DFT results

With PBEsol+DMFT, we obtain for SrCoAl2 (P21/m) a largest persistent d-electron local moment in the paramagnet of 0.156 Bohr magnetons, an instantaneous d-shell moment (maximum over sites) of 1.340 Bohr magnetons and a m*/m_band of 1.226.

With PBEsol+DMFT, we obtain for tetragonal RuLa5Se4 (I4/m) a largest persistent d-electron local moment in the paramagnet of 0.075 Bohr magnetons, an instantaneous d-shell moment (maximum over sites) of 1.480 Bohr magnetons and a m*/m_band of 1.012.

Calculations on Hf4PtPd (P4/mmm) (+1.2% uniaxial strain along [001]) with PBEsol+DMFT yield a largest persistent d-electron local moment in the paramagnet of 0.011 Bohr magnetons, an instantaneous d-shell moment (maximum over sites) of 0.805 Bohr magnetons and a m*/m_band of 1.004.

With PBEsol+DMFT, we obtain for tetragonal FeSrBa2O6 (I4/m) a largest persistent d-electron local moment in the paramagnet of 2.665 Bohr magnetons and an instantaneous d-shell moment (maximum over sites) of 2.960 Bohr magnetons.

Calculations on orthorhombic gallium orthovanadate (Pnc2) with PBEsol+DMFT yield a largest persistent d-electron local moment in the paramagnet of 0.052 Bohr magnetons and an instantaneous d-shell moment (maximum over sites) of 1.456 Bohr magnetons.

Calculations on spinel Ti2MgO4 with PBEsol+DMFT yield a largest persistent d-electron local moment in the paramagnet of 0.400 Bohr magnetons, an instantaneous d-shell moment (maximum over sites) of 1.347 Bohr magnetons and a m*/m_band of 1.739.

Calculations on rhombohedral FeCl2F6 (R-3) (4.5 GPa) with PBEsol+DMFT yield a largest persistent d-electron local moment in the paramagnet of 2.931 Bohr magnetons and an instantaneous d-shell moment (maximum over sites) of 3.139 Bohr magnetons.

Calculations on tetragonal WCr3Sb8 (P422) (ε_biax = -1.2% in the (110) plane) with PBEsol+DMFT yield a largest persistent d-electron local moment in the paramagnet of 3.887 Bohr magnetons and an instantaneous d-shell moment (maximum over sites) of 4.053 Bohr magnetons.

Calculations on tetragonal SnMnNa2Se4 (I-4) (+2.4% [001] uniaxial strain, lateral dimensions fixed) with PBEsol+DMFT yield a largest persistent d-electron local moment in the paramagnet of 4.745 Bohr magnetons and an instantaneous d-shell moment (maximum over sites) of 4.773 Bohr magnetons.

With PBEsol+DMFT, we obtain for orthorhombic Al2AgCuCo4 (Cmmm) (under biaxial strain of +4.5% in the (001) plane, other dimensions fixed) a largest persistent d-electron local moment in the paramagnet of 1.150 Bohr magnetons, an instantaneous d-shell moment (maximum over sites) of 1.674 Bohr magnetons and a m*/m_band of 4.060.

Calculations on tetragonal AlAg6Co (P4/mmm) (ε_biax = +1.5% in the (001) plane) with PBEsol+DMFT yield a largest persistent d-electron local moment in the paramagnet of 1.735 Bohr magnetons and an instantaneous d-shell moment (maximum over sites) of 1.889 Bohr magnetons.

With PBEsol+DMFT, we obtain for trigonal CrLiRb2I6 (P-3m1) (ε_biax = -2.25% in the (0001) plane) a largest persistent d-electron local moment in the paramagnet of 3.327 Bohr magnetons and an instantaneous d-shell moment (maximum over sites) of 3.513 Bohr magnetons.

Calculations on Fe4Ni2InGa (P-4m2) with PBEsol+DMFT yield a largest persistent d-electron local moment in the paramagnet of 2.519 Bohr magnetons and an instantaneous d-shell moment (maximum over sites) of 2.735 Bohr magnetons.

Calculations on thallium replacing aluminum in cubic AlNiIrZr (F-43m) (1/8 substitution) with PBEsol+DMFT yield a largest persistent d-electron local moment in the paramagnet of 0.135 Bohr magnetons and an instantaneous d-shell moment (maximum over sites) of 1.023 Bohr magnetons.

With PBEsol+DMFT, we obtain for V2Sn2S5Se3 (Pm) a largest persistent d-electron local moment in the paramagnet of 1.011 Bohr magnetons and an instantaneous d-shell moment (maximum over sites) of 1.968 Bohr magnetons.

Calculations on Zr4MnPdP2 (Pm) with PBEsol+DMFT yield a largest persistent d-electron local moment in the paramagnet of 1.264 Bohr magnetons, an instantaneous d-shell moment (maximum over sites) of 2.321 Bohr magnetons and a m*/m_band of 1.567.

Calculations on tetragonal Ga2Fe5Si (I4/mmm) with PBEsol+DMFT yield a largest persistent d-electron local moment in the paramagnet of 2.122 Bohr magnetons and an instantaneous d-shell moment (maximum over sites) of 2.464 Bohr magnetons.

Calculations on tetragonal ZnFeTi4 (P4/mmm) with PBEsol+DMFT yield a largest persistent d-electron local moment in the paramagnet of 0.149 Bohr magnetons, an instantaneous d-shell moment (maximum over sites) of 1.699 Bohr magnetons and a m*/m_band of 1.198.

Calculations on RuGaGe (F-43m) with PBEsol+DMFT yield a largest persistent d-electron local moment in the paramagnet of 0.070 Bohr magnetons, an instantaneous d-shell moment (maximum over sites) of 1.425 Bohr magnetons and a m*/m_band of 1.097.

With PBEsol+DMFT, we obtain for the (110) surface of Pt2Ni3Al5 (P4/mmm) (6.3 Å film) a largest persistent d-electron local moment in the paramagnet of 0.093 Bohr magnetons, an instantaneous d-shell moment (maximum over sites) of 0.948 Bohr magnetons and a m*/m_band of 1.157.

With PBEsol+DMFT, we obtain for tetragonal Al2Co2AuFeTi2 (P-4m2) (ε_biax = -0.75% in the (001) plane) a largest persistent d-electron local moment in the paramagnet of 0.657 Bohr magnetons, an instantaneous d-shell moment (maximum over sites) of 1.673 Bohr magnetons and a m*/m_band of 1.768.

With PBEsol+DMFT, we obtain for triclinic CuRb4Si2O7 (P-1) a largest persistent d-electron local moment in the paramagnet of 0.814 Bohr magnetons and an instantaneous d-shell moment (maximum over sites) of 0.921 Bohr magnetons.

With PBEsol+DMFT, we obtain for SrRuTeO6 (P312) (-0.75% biaxial strain in the (0001) plane) a largest persistent d-electron local moment in the paramagnet of 1.722 Bohr magnetons and an instantaneous d-shell moment (maximum over sites) of 2.073 Bohr magnetons.

Calculations on hexagonal Ir3V3Ge2Si (P-62m) with PBEsol+DMFT yield a largest persistent d-electron local moment in the paramagnet of 1.527 Bohr magnetons, an instantaneous d-shell moment (maximum over sites) of 2.337 Bohr magnetons and a m*/m_band of 2.667.